Within rev-vdW-DF2, orthorhombic AsSe (Cmcm, #63) is found to have a unit cell volume (8 atoms) of 174.9 Å³ and a volume per atom of 21.86 Å³.